Calculated properties

Compound & Space group & Case & Method & Remark & Result \\
\hline
monoclinic HgP$_{2}$ & Cm, #8 & (11$\bar{2}$0) surface plane, 6.7 Å thick layer & MS-PBEl & - & WF 4.7 eV \\
monoclinic Fe$_{5}$Ge$_{2}$ & C2/m, #12 & - & r2SCAN meta-GGA & - & 3d-projected electron count per Fe site in the occupied bands 6.8; centroid of the occupied Fe 3d PDOS (E$_{F}$ = 0) -2.94 eV; 4s-projected electron count per Ge site in the occupied bands 1.5; centroid of the occupied Ge 4s PDOS (E$_{F}$ = 0) -9.83 eV; 4p-projected electron count per Ge site in the occupied bands 3.2; centroid of the occupied Ge 4p PDOS (E$_{F}$ = 0) -4.62 eV \\
monoclinic C$_{3}$H$_{4}$KN$_{7}$O & P2$_{1}$, #4 & (100) surface plane, terminated by 2 H over CN (out of CH$_{2}$N), a half layer of N$_{4}$O$_{2}$, C, 2 H (out of CH$_{2}$N) and C, from the bulk band edges & HSE06 hybrid DFT & - & surface electron affinity χ 1.4 eV \\
LaAlO3 & - & Ni migration by the interstitial mechanism, rhombohedral, charge +1, unpaired electrons: 1 & CCSD(T) embedded in RPA+ & The program warned of embedding_open_shell_cut; this method missed its lab check & barrier to long-range migration in 3D 2.15 eV \\
crystalline Zr$_{3}$VN$_{4}$/a-HfO$_{2}$ interface, interfacial oxygen 2 nm⁻² & - & - & r2SCAN with HSE06 band edges & a learned potential made the glass; doubtful & hole Schottky barrier 4.025 eV \\
Pr3Au5In & Amm2 & - & r2SCAN meta-GGA & 4f moments left out & magnetic moment 0.0 μB per atom \\
monoclinic Mg$_{6}$AgGa$_{3}$ & P2$_{1}$/m, #11 & (10$\bar{2}$) surface plane & r2SCAN meta-GGA & - & surface energy σ 0.7 J m⁻² \\
orthorhombic Hf$_{4}$Al$_{11}$Si & Pmmm, #47 & - & r2SCAN meta-GGA & - & average partial charge on hafnium by Bader partitioning 0.76 e; average partial charge on aluminum by Bader partitioning -0.13 e; average partial charge on silicon by Bader partitioning -1.62 e \\
tetragonal La$_{2}$ZnTi$_{3}$O$_{10}$ & I$\bar{4}$m2, #119 & - & r2SCAN meta-GGA & - & ion-clamped dielectric constant 5.28; lattice contribution to the permittivity ε$_{latt}$ 76.6; n 2.30; birefringence 0.075; reflectance in the transparent region below the gap 0.155; electronic polarizability volume 27.6 Å³ per formula unit \\
tetragonal Ca$_{2}$LaTi$_{2}$O$_{7}$ & I4/mmm, #139 & - & r2SCAN+U & - & magnitude of C$_{Q}$(La) 7.18 MHz; frequency of the uppermost La NQR line 1.47 MHz; V$_{zz}$ at the Ti nucleus 3.04 ×10²¹ V/m²; (V$_{xx}$ − V$_{yy}$)/V$_{zz}$ at the Ti site 0.31; magnitude of C$_{Q}$(Ti) 18.1 MHz; frequency of the uppermost Ti NQR line 3.85 MHz \\
Sb2Si3S9 & P63/m & -2% biaxial strain in the (0001) plane & HSE06+D3(BJ) & - & theoretical E$_{gap}$ 2.8 eV \\
β-Li$_{3}$TaO$_{4}$ & - & substitutional Re on the Ta site, site fraction 1/4 & GW (G0W0 from r2SCAN) & - & theoretical HOMO-LUMO gap 2.463 eV \\
rhombohedral Ti$_{2}$Pd$_{3}$In$_{2}$ & R$\bar{3}$m, #166 & - & r2SCAN meta-GGA & - & interband part of Im ε(ω) at a photon energy of 0.5 eV 69; interband part of Im ε(ω) at a photon energy of 0.75 eV 41; interband part of Im ε(ω) at a photon energy of 1 eV 35; interband part of Im ε(ω) at a photon energy of 1.25 eV 27; interband part of Im ε(ω) at a photon energy of 1.5 eV 27; interband part of Im ε(ω) at a photon energy of 2 eV 21 \\
orthorhombic ordered Cd$_{0.5}$Mg$_{0.5}$S$_{0.5}$Te$_{0.5}$ & Pmm2, #25 & - & MS0 & - & cell volume per atom 29 Å3/atom \\
monoclinic YAu$_{2}$Al$_{3}$ & C2/m, #12 & - & r2SCAN meta-GGA & - & elastic tensor component C$_{44}$ 61.8 GPa; elastic tensor component C$_{55}$ 35.1 GPa; elastic tensor component C$_{66}$ 50.6 GPa; elastic tensor component C$_{15}$ 2.2 GPa; elastic tensor component C$_{25}$ 4.5 GPa; elastic tensor component C$_{35}$ -2.1 GPa \\
tetragonal LaIrIn$_{5}$ & P4/mmm, #123 & - & PBEsol+SOC & - & TCR at 300 K 0.35 % per K; specific electrical resistance at 77 K 3.2 uOhm cm; ρ$_{wire}$ (8 nm, 300 K, best of three axes) 28 uOhm cm; current-weighted electron mean free path at 300 K 12 nm; Drude scattering time τ at 300 K 15 fs; electronic heat conductivity λ$_{e}$ at 300 K by the Wiedemann–Franz–Lorenz law 45 W/m-K \\
orthorhombic Pd$_{3}$Ag$_{2}$Zn & Cmmm, #65 & - & r2SCAN meta-GGA & - & real permittivity ε′ at 633 nm -7.1; imaginary part of the relative permittivity at 633 nm 18 \\
NaLiHfCl6 & P-31c & - & r2SCAN+SOC & - & hole-band spin splitting 0.00 meV; spin-splitting coefficient α$_{VB}$ 0.00 eV Å; spin splitting of the conduction band 0.00 meV; linear spin-splitting coefficient of the conduction band 0.00 eV Å \\
monoclinic Al$_{8}$Ti$_{3}$N$_{12}$ & Cm, #8 & - & r2SCAN meta-GGA & - & density ρ 3.54 g/cc; cohesive energy E$_{c}$ 5.88 eV atom⁻¹ \\
Mg8Sn3Ge & Pm-3m & - & r2SCAN meta-GGA & - & V$_{zz}$ at the Ge nucleus 0.00 ×10²¹ V/m² \\
Heusler Ni$_{2}$MnSi & - & - & r2SCAN+SOC & - & orbital moment of Ni for a-axis magnetisation 0.020 μB; orbital moment of Mn for a-axis magnetisation 0.013 μB \\
rhombohedral LaAlO$_{3}$(01$\bar{1}$2)/Cs$_{2}$S(100) interface & - & - & r2SCAN+rVV10 & - & shortest distance across the interface 2.69 Å \\
trigonal BaZnSbH & P3m1, #156 & - & DFT (PBEsol) & doubtful & average high-frequency dielectric constant 12.24; zero-frequency electronic refractive index (directional average) 3.498 \\
hexagonal ordered HfTe$_{0.5}$Se$_{0.5}$ & P$\bar{6}$m2, #187 & (21$\bar{3}$0) surface plane & r2SCAN meta-GGA & - & surface energy σ 0.9 J m⁻² \\